We ran r2SCAN on V5CrMn4 in P4/mmm and found that its ratio of absorption cross-section to particle volume for a small sphere suspended in water at wavelengths of 400 to 700 nm is 8.8 μm²/μm³ and its ratio of absorption cross-section to particle volume for a small sphere suspended in water at wavelengths of 700 to 1350 nm is 5.7 μm²/μm³.